Calculated properties

Crystal & Symmetry & Method & Remark & Total spin moment [μB/formula unit] \\
\hline
trigonal Lu6SbTe5 & P-3m1 & r²SCAN+rVV10 & - & 0.00 \\
NiCO5 & P1 & rVV10 & doubtful: the run may have ended in a false, metastable or unconverged electronic or spin state; another spin order may be lower & 2.00 \\
LiCoGe & P63/mmc & r²SCAN & - & 0.00 \\
tetragonal Sr2PdCoSi2 & P-4m2 & r²SCAN & another spin order may be lower & 0.81 \\
orthorhombic lead nickelate & Pnma & HSE06 & the magnetic order is undecided & 0.00 \\
trigonal La2MoO6 & P31m & r²SCAN & - & 0.00 \\
orthorhombic Sr2RhCu2 & Immm & r²SCAN & - & 0.00 \\
tetragonal SrCaPd2H4 & P4/mmm & r²SCAN & - & 0.00 \\